DFT results

a tetragonal Al2 Nb1 Zn1(111) slab (P4/mmm) was studied in r2SCAN, where its WF equals 4.6 eV.
ZnO (P63mc) was studied in r2SCAN, where its electron Fröhlich coupling constant equals 0.704, its electron polaron binding energy equals 49 meV, its electron polaron effective mass equals 0.22 m₀, its hole Fröhlich coupling constant equals 2.14, its binding energy E_pol of a hole polaron equals 153 meV and its ⟨ħω_LO⟩ equals 69 meV.
Within r²SCAN+rVV10, triclinic C5H8N6OS2 (P-1) is found to have a ⟨V_Bader⟩(C) of 7.4 Å^3, a ⟨V_Bader⟩(H) of 4.5 Å^3, a ⟨V_Bader⟩(O) of 15.8 Å^3, a ⟨V_Bader⟩(N) of 14.1 Å^3 and a ⟨V_Bader⟩(S) of 26.5 Å^3.
Fm-3m LaH2(110) on P4/nmm Bi2OS2(001) was studied in r²SCAN+rVV10, where its shortest interatomic distance across the interface equals 2.80 angstrom.
tetragonal Co1 Nb2 Pt1 (P4/mmm) was studied in r2SCAN, where its interband part of Im ε(ω) at a photon energy of 0.5 eV equals 49, its interband part of Im ε(ω) at a photon energy of 0.75 eV equals 45, its interband part of Im ε(ω) at a photon energy of 1 eV equals 49, its interband part of Im ε(ω) at a photon energy of 1.25 eV equals 45, its interband part of Im ε(ω) at a photon energy of 1.5 eV equals 35 and its interband part of Im ε(ω) at a photon energy of 2 eV equals 25.
Within r²SCAN+rVV10, monoclinic Ca1 Cs2 Pa1 S4 (P2/m) is found to have an average electron effective mass of 0.74 m₀.
glassy (Ta2O5)0.299(SiO2)0.347(ZrO2)0.264(Al2O3)0.09 was studied in r²SCAN+rVV10 (remark: a learned potential made the glass), where its material density equals 5.377 g cm⁻³, its elastic modulus equals 82.581 GPa, its mean cation coordination number equals 5.068, its mean bond length equals 1.903 angstrom and its formation energy equals -3.118 eV per atom.
Within HSE06, monoclinic S7 Se1 (C2/c) is found to have a theoretical Eg of 2.8 eV.
an YF3(010) [Pnma]/ZnTe(110) [F-43m] junction was studied in r²SCAN+rVV10 with HSE06 band edges, where its valence-band edge of YF3 above that of ZnTe equals -5.51 eV and its conduction-band edge of YF3 above that of ZnTe equals 2.77 eV.
amorphous Al61Hf18Si14Zr7 oxide was studied in r²SCAN+rVV10 (remark: a learned potential made the glass), where its material density equals 4.744 g cm⁻³, its elastic modulus equals 144.312 GPa, its mean cation coordination number equals 5.032, its mean bond length equals 1.891 angstrom and its formation energy equals -3.301 eV per atom.
Within HSE06, tetragonal Cs2 I4 Po1 (I4/mmm) is found to have a theoretical Eg of 2.3 eV.
Within r²SCAN+U, an orthorhombic B4 Co1 O7(110) slab (Cmcm) (BO-terminated, with 3 O beneath, from the bulk band edges) is found to have a surface electron affinity χ of 3.1 eV.